Task: estimate the r2SCAN+U result for V<sub>3</sub>NbO<sub>8</sub> (space group Cm, monoclinic).
Answer: total spin moment 0.00 μB per formula unit

Q: What does DFT-r2SCAN give for Ga<sub>4</sub>PtNiLi (space group P4/mmm, tetragonal)?
A: The total spin moment is 0.00 μB per formula unit.

Task: estimate the rev-vdW-DF2 result for MgIn<sub>2</sub>Te<sub>4</sub> (magnesium indium telluride) (space group R-3m, rhombohedral).
Answer: total spin moment 0.00 μB per formula unit

Task: estimate the DFT-r2SCAN result for PtRe<sub>2</sub>C (space group P6<sub>3</sub>/mmc, hexagonal).
Answer: total spin moment 0.00 μB per formula unit

Q: What does AM05 give for Co7Al (space group Fm-3m)?
A: The total spin moment is 8.93 μB per formula unit.

Q: What does DFT-r2SCAN give for Hf<sub>4</sub>Mg<sub>4</sub>Sc<sub>8</sub>As<sub>15</sub>Te (space group P4mm, tetragonal)?
A: The total spin moment is 0.00 μB per formula unit.

Task: estimate the MS-PBEl result for Pb<sub>2</sub>TiMnLa (space group I-4m2, tetragonal) (remark: not the ground state; doubtful).
Answer: total spin moment 2.02 μB per formula unit

Q: What does r2SCAN+D4 give for As<sub>2</sub>O<sub>3</sub> (arsenic(III) oxide) (space group Pnn2, orthorhombic)?
A: The total spin moment is 0.00 μB per formula unit.

Q: What does r2SCAN+rVV10 give for InY<sub>3</sub>O<sub>6</sub> (space group Ibca, orthorhombic)?
A: The total spin moment is 0.00 μB per formula unit.

Task: estimate the DFT-PBEsol result for MoVN<sub>2</sub> (space group P4/mmm, tetragonal).
Answer: total spin moment 0.36 μB per formula unit

Task: estimate the DFT-r2SCAN result for Pa<sub>9</sub>LiO<sub>20</sub> (space group P-1, triclinic).
Answer: total spin moment 6.0 μB per formula unit

Q: What does DFT-r2SCAN give for WO<sub>3</sub> (tungsten(VI) oxide) (space group P6<sub>3</sub>, hexagonal)?
A: The total spin moment is 0.00 μB per formula unit.

Task: estimate the DFT (LDA) result for HfRePtSe6 (space group P3m1) (remark: another spin order may be lower).
Answer: total spin moment 0.69 μB per formula unit

Q: What does DFT-r2SCAN give for Pd<sub>2</sub>BaAs<sub>4</sub> (space group I4/mmm, tetragonal)?
A: The total spin moment is 0.00 μB per formula unit.

Task: estimate the DFT-PBEsol result for PdNb<sub>2</sub> (space group Fmmm, orthorhombic).
Answer: total spin moment 0.00 μB per formula unit

Q: What does r2SCAN+rVV10 give for ZnCa<sub>5</sub>O<sub>6</sub> (space group C2/m, monoclinic)?
A: The total spin moment is 0.00 μB per formula unit.

Q: What does r2SCAN+rVV10 give for MgScGeP<sub>3</sub> (space group R3m, rhombohedral)?
A: The total spin moment is 0.00 μB per formula unit.

Q: What does rev-vdW-DF2 give for LaSbSe (space group P4/nmm, tetragonal)?
A: The total spin moment is 0.00 μB per formula unit.

Task: estimate the DFT-r2SCAN result for pyrite-type nickel diselenide (space group Pa-3, cubic).
Answer: total spin moment 0.00 μB per formula unit

Task: estimate the r2SCAN+rVV10 result for BrCl (space group C2/m).
Answer: total spin moment 0.00 μB per formula unit

Q: What does DFT-r2SCAN give for 1T-NiLi<sub>2</sub>O<sub>2</sub>?
A: The total spin moment is 0.00 μB per formula unit.

Task: estimate the r2SCAN+rVV10 result for NiPd<sub>3</sub>PtFe<sub>5</sub> (space group P4mm, tetragonal) (remark: another spin order may be lower).
Answer: total spin moment 17.73 μB per formula unit

Q: What does r2SCAN+rVV10 give for NbSe<sub>2</sub> (niobium diselenide) (space group P6<sub>3</sub>mc, hexagonal)?
A: The total spin moment is 0.88 μB per formula unit.

Task: estimate the DFT-r2SCAN result for CuRhEuP<sub>2</sub> (space group P4/nmm, tetragonal).
Answer: total spin moment 0.00 μB per formula unit

Task: estimate the r2SCAN+rVV10 result for Na4SnO3 (space group Cc).
Answer: total spin moment 0.00 μB per formula unit

Task: estimate the DFT-r2SCAN result for Co<sub>2</sub>Ni<sub>3</sub>Ru (space group P3m1, trigonal) (remark: doubtful: two programs disagree under PBEsol; another spin order may be lower).
Answer: total spin moment 6.51 μB per formula unit

Task: estimate the DFT (LDA) result for Mn2AlSi (space group Immm) (remark: another spin order may be lower).
Answer: total spin moment 3.68 μB per formula unit

Q: What does r2SCAN+rVV10 give for TlSbTeSe (space group Pm)?
A: The total spin moment is 0.00 μB per formula unit.

Q: What does DFT-PBEsol give for PbCoTi<sub>2</sub> (space group F-43m, cubic) (remark: another spin order may be lower)?
A: The total spin moment is 3.00 μB per formula unit.

Q: What does DFT-PBEsol give for SnGaFe<sub>6</sub> (space group P-6m2, hexagonal) (remark: another spin order may be lower)?
A: The total spin moment is 12.80 μB per formula unit.

Q: What does AM05 give for WFe2Ni (space group P4/mmm)?
A: The total spin moment is 1.78 μB per formula unit.

Q: What does DFT-r2SCAN give for V<sub>5</sub>Ge<sub>2</sub>B (space group I4/mcm, tetragonal)?
A: The total spin moment is 0.00 μB per formula unit.